DFT results

Ag2F8KPt (P-1) by r2SCAN -> cell volume 178.1 Å³, number of formula units Z 1
MgAgAs-type LuNiSb by PBEsol -> conventional cell volume 235.4 Å³, number of formula units Z 4
AlC3Lu3 (Pnma) by r2SCAN -> unit cell volume (Z = 4) 402.9 Å³
Na4NiO6Ru (C2) by r2SCAN+U -> volume of the conventional unit cell 259.4 Å³, number of formula units Z 2, volume per atom 10.81 Å³
Co2LuSi2 (P4/nmm) by r2SCAN -> unit cell volume 138.8 Å³, number of formula units Z 2
In2S3 (R-3c) by LDA -> unit cell volume (hexagonal axes) 639.3 Å³, number of formula units Z 6
In2Ni3PtZr2 (P-4m2) by WC -> cell volume V 127.8 Å³, number of formula units Z 1
CdIrO5Sr2 (Immm) by vdW-DF2 -> unit cell volume 287.7 Å³, number of atoms in the cell 18, volume per atom 15.98 Å³
CLiN (Cmcm) by r2SCAN -> conventional cell volume (Z = 4) 96.84 Å³
C2GaTa4 (Cmcm) by PBEsol -> unit-cell volume 378.0 Å³, number of atoms in the cell 28, volume per atom 13.50 Å³
AgCuScY (F-43m) by optB88-vdW -> unit-cell volume (16 atoms) 330.7 Å³
HfN2Nb (P-6m2) by r2SCAN -> cell volume (Z = 1) 44.23 Å³
NbRu6Ta (P4/mmm) by r2SCAN -> unit-cell volume 116.5 Å³, number of formula units Z 1
Al4InSb5 (I-4) by r2SCAN -> unit cell volume 609.6 Å³, number of formula units Z 2
Co3NiPd2 (Pm) by r2SCAN -> volume of the unit cell 73.56 Å³, number of formula units Z 1
BrSe3Y2 (C2/m) by rev-vdW-DF2 -> cell volume V 678.2 Å³, number of formula units Z 4
Co2Mo2W (I4mm) by PET-OMat-S (machine-learned potential) -> unit cell volume (10 atoms) 137.7 Å³, volume per atom 13.77 Å³
Al2H8Mg (C2) by vdW-DF-cx -> volume of the conventional unit cell 237.6 Å³, number of formula units Z 2
RbBaBi (P4/nmm) by r2SCAN -> unit cell volume (Z = 2) 322.4 Å³
AgAlNiPt (P4mm) by PBE -> unit cell volume (Z = 1) 57.82 Å³
wurtzite InN (P63mc) by r2SCAN -> volume of the unit cell 62.36 Å³, number of atoms in the cell 4
body-centered cubic Mo by r2SCAN+rVV10 -> volume of the conventional unit cell 31.24 Å³, number of atoms in the cell 2
TmAu (Cmcm) by r2SCAN -> cell volume V (8 atoms) 180.2 Å³, volume per atom 22.52 Å³
SrLa7 (Fm-3m) by r2SCAN -> cell volume (32 atoms) 1241 Å³